{"compound": "double perovskite Ba2MnWO6", "space_group": "Fm-3m", "method": "HSE12s", "remark": "not the ground state", "unit cell volume (40 atoms) [Å³]": 547.0}
{"compound": "orthorhombic C14H16CuN6S2", "space_group": "Cmc21", "method": "r2SCAN+rVV10", "unit cell volume (Z = 4) [Å³]": 1643, "volume per atom [Å³]": 10.53}
{"compound": "cubic Cr3TiN4", "space_group": "Pm-3m", "method": "r2SCAN", "unit cell volume [Å³]": 72.48, "number of formula units Z": 1, "volume per atom [Å³]": 9.060}
{"compound": "cubic Sr2GaVO6", "space_group": "Fm-3m", "method": "PBE", "unit cell volume [Å³]": 468.2, "number of atoms in the cell": 40}